compound & space group & case & functional & result & experiment \\
\hline
ordered Hf₀.₅Zr₀.₅GeO₄ & Cm & at 20 GPa & r2SCAN meta-GGA & wavenumber of the lowest-lying optical phonon at the Brillouin zone centre (negative if imaginary) 83.46 cm⁻¹; direction-averaged optical dielectric constant 3.846; static refractive index n(0) averaged over directions 1.961 & - \\
Cu2SnTe3 & Imm2 & -1.6% biaxial strain in the (001) plane & PET-MAD-S 1.6 (machine-learned potential) & wavenumber of the lowest-lying optical phonon at the Brillouin zone centre (negative if imaginary) 46.82 cm⁻¹ & - \\
Na₃Ag₂AuF₆ & C2/m & - & GGA-PBEsol & wavenumber of the lowest-lying optical phonon at the Brillouin zone centre (negative if imaginary) 29.64 cm⁻¹; direction-averaged optical dielectric constant 3.505; static refractive index n(0) averaged over directions 1.872 & - \\
LaZnPO & R-3m & -4.5% uniaxial strain along [11-20], other dimensions held & HSE06 hybrid DFT & wavenumber of the lowest-lying optical phonon at the Brillouin zone centre (negative if imaginary) 78.32 cm⁻¹ & - \\
Ag2HgGeSSe3 & Cm & -0.5% biaxial strain in the (001) plane & PET-OMAD-S (machine-learned potential) & wavenumber of the lowest-lying optical phonon at the Brillouin zone centre (negative if imaginary) 21.88 cm⁻¹ & - \\
In2Ga3N4Sb & R3m & - & PET-MAD-S 1.6 (machine-learned potential) & wavenumber of the lowest-lying optical phonon at the Brillouin zone centre (negative if imaginary) 31.25 cm⁻¹ & - \\
YCuSn & P6₃mc & - & r2SCAN meta-GGA & wavenumber of the lowest-lying optical phonon at the Brillouin zone centre (negative if imaginary) 101.2 cm⁻¹ & - \\
strontium hexafluoroplumbate (SrPbF₆) & R-3 & +4.5% shear strain between [1-100] and [11-20] & GGA-PBEsol & wavenumber of the lowest-lying optical phonon at the Brillouin zone centre (negative if imaginary) 25.50 cm⁻¹; direction-averaged optical dielectric constant 2.061; static refractive index n(0) averaged over directions 1.436 & - \\
V₂RhC & P6₃/mmc & - & GGA-PBEsol & wavenumber of the lowest-lying optical phonon at the Brillouin zone centre (negative if imaginary) 76.61 cm⁻¹; phonon-limited basal-plane resistivity at 300 K 19.19 uOhm cm; phonon-limited resistivity along the c axis at 300 K 29.01 uOhm cm; electron-phonon coupling strength λ 0.452; electron mean free path λ (300 K) 4.523 nm & - \\
10H-ZnS & P63mc & +0.75% biaxial strain in the (11-20) plane & r2SCAN meta-GGA & wavenumber of the lowest-lying optical phonon at the Brillouin zone centre (negative if imaginary) 27.65 cm⁻¹; direction-averaged optical dielectric constant 5.423; static refractive index n(0) averaged over directions 2.329 & unstrained ZnS (phase not stated): electronic permittivity = 5.2, refractive index = 2.4 (at 532 nm) \\
Ru₇Ge₄ & Imm2 & - & MACE-MPA-0 (machine-learned potential) & wavenumber of the lowest-lying optical phonon at the Brillouin zone centre (negative if imaginary) 67.57 cm⁻¹ & - \\
CdZn4S2Te3 & R3m & +0.8% biaxial strain in the (10-10) plane & Stillinger-Weber (force field) & wavenumber of the lowest-lying optical phonon at the Brillouin zone centre (negative if imaginary) 38.94 cm⁻¹ & - \\
arsenic selenide (As₂Se₃) & P-3m1 & at 1 GPa & rev-vdW-DF2 & wavenumber of the lowest-lying optical phonon at the Brillouin zone centre (negative if imaginary) 68.25 cm⁻¹ & - \\
TiNiZnIn & F-43m & - & HSE06 hybrid DFT & wavenumber of the lowest-lying optical phonon at the Brillouin zone centre (negative if imaginary) 124.7 cm⁻¹ & - \\
NaAgS & Cmme & - & r2SCAN meta-GGA & wavenumber of the lowest-lying optical phonon at the Brillouin zone centre (negative if imaginary) 44.83 cm⁻¹ & - \\
TaPO₅ & P4/nmm & at 20 GPa & r2SCAN meta-GGA & wavenumber of the lowest-lying optical phonon at the Brillouin zone centre (negative if imaginary) -167.7 cm⁻¹; direction-averaged optical dielectric constant 3.850; static refractive index n(0) averaged over directions 1.962; double refraction (ne − no) 0.100 & - \\
ordered HfS₁.₅Te₀.₅ & P3m1 & - & vdW-DF-C09 & wavenumber of the lowest-lying optical phonon at the Brillouin zone centre (negative if imaginary) 29.40 cm⁻¹ & - \\
K₂GaF₅ & P4/mmm & on the lattice of K2AlF5 & r2SCAN meta-GGA & wavenumber of the lowest-lying optical phonon at the Brillouin zone centre (negative if imaginary) 92.48 cm⁻¹; direction-averaged optical dielectric constant 1.904; static refractive index n(0) averaged over directions 1.380; double refraction (ne − no) 0.022 & - \\
B₅N₄P & I-4 & - & r2SCAN meta-GGA & wavenumber of the lowest-lying optical phonon at the Brillouin zone centre (negative if imaginary) 513.4 cm⁻¹; average lattice thermal conductivity at 300 K 178.7 W m-1 K-1; 300 K lattice thermal conductivity (LTC) transverse to the c axis 174.5 W m-1 K-1; lattice thermal conductivity κL along c at 300 K 187.0 W m-1 K-1; orientation-averaged phonon thermal conductivity at 300 K for isotopically pure material 206.5 W m-1 K-1 & - \\
C₂₀H₂₀AsF₆O₄S₁₂ & P-1 & at 4 GPa & rVV10 & wavenumber of the lowest-lying optical phonon at the Brillouin zone centre (negative if imaginary) 48.00 cm⁻¹ & - \\
HfMoV₄ & F-43m & - & r2SCAN meta-GGA & wavenumber of the lowest-lying optical phonon at the Brillouin zone centre (negative if imaginary) 165.2 cm⁻¹ & - \\
Pb2Zn2S3Te & Pm & - & HSE06 hybrid DFT & wavenumber of the lowest-lying optical phonon at the Brillouin zone centre (negative if imaginary) 39.88 cm⁻¹ & - \\
Nb₄ZnGaC₂ & P-6m2 & - & SevenNet-0 (machine-learned potential) & wavenumber of the lowest-lying optical phonon at the Brillouin zone centre (negative if imaginary) 54.66 cm⁻¹ & - \\
Sr₂BiH₂ & I4/mmm & - & GGA-PBEsol & wavenumber of the lowest-lying optical phonon at the Brillouin zone centre (negative if imaginary) 78.24 cm⁻¹ & - \\
OsPdAs & F-43m & - & optB86b-vdW & wavenumber of the lowest-lying optical phonon at the Brillouin zone centre (negative if imaginary) 186.6 cm⁻¹ & - \\
KMg₄Sb₃ & R-3m & +3% biaxial strain in the (0001) plane, other dimensions held & MACE-MPA-0+D3(BJ) (machine-learned potential) & wavenumber of the lowest-lying optical phonon at the Brillouin zone centre (negative if imaginary) 45.73 cm⁻¹ & - \\
γ-GeSi₂N₄ & - & - & GGA-PBEsol & wavenumber of the lowest-lying optical phonon at the Brillouin zone centre (negative if imaginary) 258.2 cm⁻¹; average lattice thermal conductivity at 300 K 89.09 W m-1 K-1; orientation-averaged phonon thermal conductivity at 300 K for isotopically pure material 98.01 W m-1 K-1 & - \\
PbTi₂SnO₆ & Amm2 & - & SevenNet-0 (machine-learned potential) & wavenumber of the lowest-lying optical phonon at the Brillouin zone centre (negative if imaginary) 53.99 cm⁻¹ & - \\
MnPt₅ & Cmmm & - & PET-OMat-S (machine-learned potential) & wavenumber of the lowest-lying optical phonon at the Brillouin zone centre (negative if imaginary) 88.65 cm⁻¹ & - \\
Zn₃PI₃ & Pm & - & GGA-PBEsol & wavenumber of the lowest-lying optical phonon at the Brillouin zone centre (negative if imaginary) 35.39 cm⁻¹; direction-averaged optical dielectric constant 6.152; static refractive index n(0) averaged over directions 2.480 & - \\
ordered Sn₀.₃₇₅Si₀.₆₂₅ & I-42m & - & SevenNet-0 (machine-learned potential) & wavenumber of the lowest-lying optical phonon at the Brillouin zone centre (negative if imaginary) 85.84 cm⁻¹ & - \\
ordered CdGe₀.₅Si₀.₅As₂ & I-4 & at 3 GPa & SG4 & wavenumber of the lowest-lying optical phonon at the Brillouin zone centre (negative if imaginary) 27.55 cm⁻¹ & - \\